DFT results

We ran r2SCAN+rVV10 on Ca2GaGeN (P2_1/m) and found that its bulk modulus is 63 GPa. We ran r²SCAN on Hf3B4 (Immm) and found that its bulk modulus is 223 GPa. We ran r²SCAN on NiSc4N4H (I4/mmm) and found that its bulk modulus is 197 GPa. We ran r²SCAN on LaZnAl (C2/m) and found that its bulk modulus is 56 GPa. We ran r²SCAN on BaPd2Sn (Pmmn) and found that its bulk modulus is 53 GPa. When CrRuF8 (P-1) is calculated with r2SCAN+U+rVV10, the bulk modulus is 27 GPa. We ran r²SCAN on chalcopyrite BeSnAs2 and found that its bulk modulus is 68 GPa. We ran GGA-PBEsol on Al2Se5 (I4/m) and found that its bulk modulus is 27 GPa.